Calculations on VCrS3 [P21/m, #11] (at 300 K) with r²SCAN yield a lattice thermal conductivity of 11 W/(m K), an isotopically pure lattice thermal conductivity of 11 W/(m K), a lattice thermal conductivity in 100 nm grains of 6.6 W/(m K), a lattice thermal diffusivity of 5.3 mm²/s, an isochoric heat capacity of 2.09 MJ/(m³ K) and a heat capacity weighted anharmonic linewidth percent of frequency of 0.80.
With r2SCAN+rVV10, we obtain for MoTaSb [P4/nmm, #129] a field gradient Vzz (Ta) of 10.5 ×10²¹ V/m², a field gradient's asymmetry (Ta) of 0.00, a quadrupole coupling size (Ta) of 808 MHz, a highest NQR line (Ta) of 173 MHz, a field gradient Vzz (Mo) of 2.07 ×10²¹ V/m² and a field gradient's asymmetry (Mo) of 0.00.
With r²SCAN, we obtain for Ti5La4Ca2O18 [R-3m, #166] an electron effective mass of 1.70 m_e.
With r2SCAN+rVV10, we obtain for Sc3LiSe4 [I4/mmm, #139] (remark: 100% if the elements aren't told apart) a share of the equilibrium shape on its main form of face of 68 %.